Calculated properties

Within r2SCAN+rVV10, MgBe2P2 [P-3m1] is found to have a formation energy from the elements of -0.58 eV atom⁻¹.
Within DFT (r2SCAN), Zr2Be2Tl [Cmmm] is found to have a formation energy from the elements of -0.27 eV atom⁻¹.
Within DFT (r2SCAN), Ti2ZnGa [Fm-3m] is found to have a number of electrons in occupied 4p states per Ga atom of 2.9 and a DOS-weighted average of E − E_F over occupied Ga 4p states of -3.09 eV.
Ru2MnGe [P4/mmm] was studied in DFT (r2SCAN), where its net magnetization equals 0.78 μB per atom.
a film of HfRh3 on boron arsenide (001) was studied in r2SCAN with HSE06 band edges (remark: this method failed its lab check), where its n-type SBH equals 1.31 eV and its p-type SBH equals 0.45 eV.
InSiS3 [P-31m] was studied in r2SCAN+D3(BJ), where its cell parameter a equals 6.202 angstrom and its cell parameter along the c axis equals 6.520 angstrom.
Within DFT (r2SCAN), Ba9Y2Si6O24 [R-3] is found to have a conduction-band Fröhlich electron–phonon coupling constant of 3.74, an electron polaron binding energy of 155 meV, an electron polaron effective mass of 1.2 m_0, a hole–LO-phonon Fröhlich coupling α_h of 19.2 and a mean polar LO phonon energy of 39 meV.
Within DFT (r2SCAN), In6PAs5 [C222] is found to have a computed energy gap of 0.23 eV.
Tl2HgSnS4 [I-42m] was studied in r2SCAN+rVV10, where its occupied Sn 5s band center relative to the valence band maximum equals -8.65 eV, its number of electrons in occupied 5p states per Sn atom equals 2.0, its number of electrons in occupied 3p states per S atom equals 4.7 and its occupied S 3p band center relative to the valence band maximum equals -2.54 eV.
the (010) La2Mg4IrPd surface [Amm2] (terminated by La2Mg4IrPd over La2Mg4IrPd) was studied in DFT (r2SCAN), where its surface formation energy equals 1.00 J/m².
NiCoPdS4 [Imma] was studied in DFT (r2SCAN), where its number of electrons in occupied 3p states per S atom equals 4.5 and its DOS-weighted average of E − E_F over occupied S 3p states equals -4.39 eV.
Within HSE06+SOC, holes in MgAs2O6 [P-31m] is found to have a Seebeck coefficient α for a doping density of 1e+18/cm³ at 600 K of 851 μV/K, a Seebeck coefficient α for a doping density of 1e+19/cm³ at 600 K of 653 μV/K, a Seebeck coefficient α for a doping density of 1e+20/cm³ at 600 K of 455 μV/K and a Seebeck coefficient α for a doping density of 1e+21/cm³ at 600 K of 259 μV/K.
Within r2SCAN+SOC, Na2YbCdSb2 [Pmc21] (remark: The undoped crystal's own electrons and holes change the coefficient by 10 μV/K or more up to 10²¹ per cm³ at 300 K, up to 10²¹ at 600 K and up to 10²¹ at 900 K, and the second set's often at heavier doping and lower temperature too. Those values, of which some even have their sign reversed, hang on the overlap, and on giving electrons and holes the same relaxation time. r2SCAN can close a real gap. HSE06 gives these bands a gap of 0.68 eV; The holes are so heavy that they may hop rather than move in bands, which the calculation assumes) is found to have a conductivity-to-relaxation-time ratio (undoped, a direction, 300 K) of 9.4 ×10¹⁸ per Ω m s, a conductivity-to-relaxation-time ratio (undoped, a direction, 600 K) of 34 ×10¹⁸ per Ω m s, a conductivity-to-relaxation-time ratio (undoped, a direction, 900 K) of 60 ×10¹⁸ per Ω m s, an intrinsic b-axis conductivity per unit relaxation time (σ_b/τ) at T = 300 K of 8.6 ×10¹⁸ per Ω m s, an intrinsic b-axis conductivity per unit relaxation time (σ_b/τ) at T = 600 K of 25 ×10¹⁸ per Ω m s and an intrinsic b-axis conductivity per unit relaxation time (σ_b/τ) at T = 900 K of 44 ×10¹⁸ per Ω m s.
Within DFT (r2SCAN), GdCdAsO [P4/nmm] (-2.4% biaxial strain in the (001) plane) is found to have a volume per atom of 18.8 Å³ per atom.
Within r2SCAN+rVV10 with HSE06 band edges, Mn replacing Si (MnSi) in SiSeS [C2/m] (in the growth that favours it most) is found to have an E_f(q = +1, E_F = E_VBM) of 1.61 eV, an E_f(q = 0, E_F = E_VBM) of 1.38 eV, an E_f(q = -1, E_F = E_VBM) of 2.82 eV and an E_f(q = -2, E_F = E_VBM) of 5.45 eV.
Within r2SCAN with HSE06 band edges, a missing O atom (VO) in benitoite-type BaSi4O9 (site 12l at 0.11 0.44 0.11) (remark: further charges may be stable) is found to have a double donor level (+2/+1) above E_v of 2.03 eV, a double donor level (+2/+1) below E_c of 4.16 eV, a donor level (+1/0) above E_v of 3.00 eV and a donor level (+1/0) below E_c of 3.19 eV.
Within hybrid DFT (HSE06), Sc4TiCd5 [P4/mmm] (-0.5% biaxial strain in the (110) plane) is found to have a computed energy gap of 0.00 eV.
Within DFT (r2SCAN), the (013) surface of La3Y2Mg3 [Immm] (ending in Mg over Mg and Mg and, on the other side, ending in Y over La) is found to have an average surface energy of 0.92 J/m² and a mean tensile surface stress averaged over in-plane directions of 0.9 N/m.
Pd3Pt12Ga [P4/mmm] was studied in DFT (r2SCAN), where its net magnetization equals 0.00 μB per atom.
Within PET-OMAD-S (machine-learned potential), Cd4ZnSTe4 [R3m] is found to have a formation energy from the elements of -0.40 eV atom⁻¹.
Within DFT (r2SCAN), a film of tungsten on cadmium selenide (000-1) is found to have a specific interfacial energy of 1.75 J/m².
The (107) surface of Ba3Ag4Au4 [Immm] was studied in DFT (r2SCAN), where its work function φ equals 3.12 eV.
W2Fe3P [P63/mmc] was studied in DFT (PBEsol), where its cell parameter a equals 4.717 angstrom and its cell parameter along the c axis equals 7.272 angstrom.
KCu3Se2 [C2/m] was studied in r2SCAN shifted to the HSE06 gap, where its refractive index at 38° from [001] at a wavelength of 589 nm equals 3.09, its refractive index at 589 nm for light polarized at 16° to a equals 3.20 and its real part of the refractive index for E ∥ b at 589 nm equals 3.32.